Calculations on Cs2Ni2PtSe4 (Fmmm) with r²SCAN+rVV10 yield a unit cell volume (36 atoms) of 954.4 Å³.
With rVV10, we obtain for C28F14O6 (P21/c) a unit cell volume of 1133 Å³ and a number of atoms in the cell of 96.
With PBEsol, we obtain for Ta2NbPC2 (Pm) a unit cell volume (Z = 1) of 81.78 Å³ and a volume per atom of 13.63 Å³.
With PBEsol, we obtain for SrCrMn2F8 (Cmmm) (remark: not the ground state) a unit cell volume of 348.4 Å³ and a number of atoms in the cell of 24.
With r2SCAN, we obtain for hcp Ba (P63/mmc) a unit cell volume (2 atoms) of 132.3 Å³ and a volume per atom of 66.13 Å³.
With PBEsol, we obtain for In2Se (P-3m1) a unit cell volume (Z = 1) of 78.12 Å³ and a volume per atom of 26.04 Å³.
Calculations on GeSi3 (P2/m) with r2SCAN yield a unit cell volume of 165.9 Å³ and a number of atoms in the cell of 8.
With r²SCAN+rVV10, we obtain for ZnAlSbTe (Pmn21) a unit cell volume of 229.1 Å³ and a number of atoms in the cell of 8.
With r2SCAN, we obtain for LaMgSi2 (I41/amd) a unit cell volume (32 atoms) of 693.1 Å³.
Calculations on Na2ZnSb4 (I-42d) with PBE yield a unit cell volume (Z = 4) of 880.0 Å³.
Calculations on Al3Se3S (R-3m) with HSE06 yield a unit cell volume (hexagonal axes) of 859.6 Å³, a number of atoms in the cell of 42 and a volume per atom of 20.47 Å³.
With r²SCAN+rVV10, we obtain for KNbMoO6 (Cc) a unit cell volume of 566.6 Å³ and a number of formula units Z of 4.
Calculations on Al4BiAs2Sb (R3m) with PBEsol+D3(BJ)-ATM+SOC yield a unit cell volume (hexagonal axes) of 618.7 Å³, a number of atoms in the cell of 24 and a volume per atom of 25.78 Å³.
With SevenNet-0 (machine-learned potential), we obtain for MgCu2GeS3Se (Cm) a unit cell volume of 328.6 Å³ and a number of atoms in the cell of 16.
Calculations on SnI2O6F2 (P21) with rVV10 yield a unit cell volume (Z = 2) of 330.9 Å³.
Calculations on HgSnBi (I4mm) with PBEsol+D3 (remark: doubtful: it relaxed to a cell whose proportions differ from the given one's by over 8%) yield a unit cell volume of 156.3 Å³, a number of formula units Z of 2 and a volume per atom of 26.04 Å³.
Calculations on In2Al4Sb3As3 (P3m1) with r2SCAN yield a unit cell volume of 334.0 Å³ and a number of atoms in the cell of 12.
Calculations on Pt4NiCu3 (P4/mmm) with r2SCAN yield a unit cell volume (Z = 1) of 107.1 Å³.
With PBEsol, we obtain for cubic TiO2 (Fm-3m) a unit cell volume of 109.2 Å³ and a number of formula units Z of 4.
Calculations on Zn3HgSe4 (Pm) with PBE+D3(BJ) yield a unit cell volume of 194.7 Å³ and a number of atoms in the cell of 8.
Calculations on NO2 (P-1) with LDA yield a unit cell volume (6 atoms) of 61.93 Å³.
With vdW-DF, we obtain for Se (Cmcm) a unit cell volume (8 atoms) of 281.9 Å³ and a volume per atom of 35.24 Å³.
Calculations on Sr2HfTiO6 (I4/m) with MACE-MPA-0+D3(BJ) (machine-learned potential) yield a unit cell volume of 256.8 Å³, a number of formula units Z of 2 and a volume per atom of 12.84 Å³.
With mBEEF, we obtain for SrPt2P2 (I4/mmm) a unit cell volume of 176.8 Å³, a number of formula units Z of 2 and a volume per atom of 17.68 Å³.